[DFT-r2SCAN] Al8C3N4 [#166]: electron-phonon coupling strength = 0.25, share of the total EPC constant due to the three lowest-frequency phonon branches = 12 %, Tc = 0.00 K, Tc^aniso = 7.2 K, electronic specific heat coefficient γ including electron-phonon enhancement = 4.0 mJ/(K² mol of formula units), N_↑(EF) + N_↓(EF) = 0.09 per eV per atom
[r2SCAN+rVV10] P63/mmc Sr(0001) on P63/mcm Ti5Si3(0001): ideal work of separation (W_sep) = 1.99 J/m2, shortest film–substrate distance = 3.24 Å, CPD = -1.62 eV